Calculated properties

CRh3Y in Pm-3m / r2SCAN / shear modulus: 82.2 GPa / Young's modulus: 218 GPa / Poisson ratio: 0.33 / density: 9.51 g/cm³ / hydrostatic bulk modulus: 213 GPa / universal anisotropy index: 0.00
Hg2Mo5O16 in P2/c / HSE06 / calculated band gap: 3.2 eV
In4IrY in Pmma / r2SCAN / resistivity times mean free path along worst axis: 47.2 ×10⁻¹⁶ Ω m²
Zr4O4TeS3 in I4mm / LMBJ (remark: doubtful) / electron effective mass: 0.50 m_e